formula  space group  functional  remark  result
Y4PS3  Pm-3m  PET-OMAD-S (machine-learned potential)  -  volume of the conventional unit cell 165.9 Å³; number of atoms in the cell 8
tetragonal scheelite BiVO4  I41/a  r2SCAN+rVV10  -  unit cell volume (Z = 4) 301.6 Å³
trigonal FeCoNi  P3m1  PET-OMat-S (machine-learned potential)  -  unit cell volume (Z = 1) 33.27 Å³; volume per atom 11.09 Å³
orthorhombic Cs<sub>2</sub>ZnTe<sub>2</sub>  Ibam  HSE06  -  unit-cell volume (Z = 4) 874.4 Å³; volume per atom 43.72 Å³
trigonal LaMgCuP<sub>2</sub>  P3m1  r2SCAN  -  unit cell volume (5 atoms) 103.1 Å³; volume per atom 20.62 Å³
orthorhombic zirconium triiodide (ZrI<sub>3</sub>)  Pmmn  revTPSS  it relaxed far from the starting structure  conventional cell volume 937.3 Å³; number of atoms in the cell 16
orthorhombic zinc selenide (ZnSe)  Cmc2<sub>1</sub>  PBE  -  conventional cell volume 188.4 Å³; number of atoms in the cell 8; volume per atom 23.55 Å³
tetragonal Ca<sub>3</sub>PtO<sub>4</sub>  I4/mmm  SOGGA11  -  unit cell volume 229.7 Å³; number of formula units Z 2
tetragonal MoPt<sub>2</sub>Al<sub>7</sub>  P4mm  r2SCAN  -  cell volume (10 atoms) 163.3 Å³
tetragonal plutonium disulfide (PuS<sub>2</sub>)  P4/nmm  r2SCAN  -  cell volume (6 atoms) 123.7 Å³; volume per atom 20.61 Å³
rhombohedral ScNaSSe  R3m  PBEsol  -  volume of the conventional unit cell (hexagonal axes, Z = 3) 280.3 Å³; volume per atom 23.35 Å³
W  Pm-3n  AM05  -  volume of the conventional unit cell (8 atoms) 127.2 Å³